CsSn2IrS6 (C2/m) by PBE -> unit cell volume (20 atoms) 609.8 Å³, volume per atom 30.49 Å³
BaFePtP2 (F222, orthorhombic) by HSE06 -> unit cell volume 406.6 Å³, number of formula units Z 4, volume per atom 20.33 Å³